Simulation summary

Compound & Method & Remark & Result \\
\hline
Sm(0001)/Cr$_{5}$B$_{3}$(101) & r²SCAN+rVV10 & - & work of separation per unit area 3.79 J m⁻²; closest atomic contact across the interface 2.47 Å; contact potential difference (CPD) -1.50 eV \\
Ti$_{2}$AlN(0001)/Si(111) & r²SCAN+rVV10 & this method failed a lab check: work of separation & work of separation per unit area 4.07 J m⁻² \\
Li(110)/Al-ended Ti$_{2}$AlN(0001) interface & r²SCAN+rVV10 & - & interface separation energy 1.90 J m⁻²; work of adhesion (capped at twice the metal surface energy) 1.10 J m⁻²; θ$_{c}$ 0 degrees; interfacial spacing d 2.17 Å \\
CuAl(001)/MnO(100) & r²SCAN+rVV10 & this method failed a lab check: work of separation & work of separation per unit area 1.43 J m⁻² \\
BaPd(010)/MgGeO$_{3}$(110) & r²SCAN+rVV10 & this method failed a lab check: work of separation & work of separation per unit area 0.76 J m⁻² \\
Zr$_{5}$Si$_{3}$(0001)/trigonal Pr$_{2}$O$_{3}$(0001) & r²SCAN+rVV10 & this method failed a lab check: work of separation & work of separation per unit area 1.84 J m⁻² \\
SrSn(010)/rhombohedral InSe(0001) & r²SCAN+rVV10 & this method failed a lab check: work of separation & work of separation per unit area 0.615 J m⁻² \\
Ti$_{3}$SiC$_{2}$(0001)/MgO(100), coincidence cell 2 & r²SCAN+rVV10 & this method failed a lab check: work of separation & work of separation per unit area 0.897 J m⁻² \\